Bi1 Lu2 Pt2 Sb1 (#160) / PET-OMAD-S (machine-learned potential) / unit-cell volume (hexagonal axes, Z = 3) 417.1 Å³
Br3 Li1 Ra1 (#221) / r2SCAN+rVV10 / unit-cell volume 139.4 Å³ / number of atoms in the cell 5
N20 Nb15 Pb1 (#8) / DFT (r2SCAN) / unit-cell volume (Z = 2) 842.4 Å³ / volume per atom 11.70 Å³
Br1 S4 Sb2 Sc1 (#12) / SevenNet-l3i5 (machine-learned potential) / unit-cell volume 408.4 Å³ / number of formula units Z 2
Co2SSe (P-4m2) / DFT (PBE) / unit-cell volume 66.16 Å³ / number of formula units Z 1
Cd5 Hg2 S7 (#160) / SevenNet-l3i5 (machine-learned potential) / unit-cell volume (hexagonal axes, 42 atoms) 1113 Å³
As2 Ga4 N1 Sb1 (#121) / hybrid DFT (HSE06) / unit-cell volume 327.3 Å³ / number of formula units Z 2
Ag2 S5 Sb2 Se1 (#8) / MACE-MPA-0 (machine-learned potential) / unit-cell volume 458.3 Å³ / number of formula units Z 2
Cl4 Cu1 Sc1 (#82) / DFT (LDA) / unit-cell volume 274.5 Å³ / number of formula units Z 2 / volume per atom 22.87 Å³
D022 HfAl3 (I4/mmm) / r2SCAN+rVV10 / unit-cell volume (Z = 2) 135.4 Å³
B4 Bi2 Mg1 O10 (#14) / hybrid DFT (HSE06) / unit-cell volume (Z = 2) 325.0 Å³
CdGeBi2 (I-42d) / DFT (LDA) / unit-cell volume 527.8 Å³ / number of atoms in the cell 16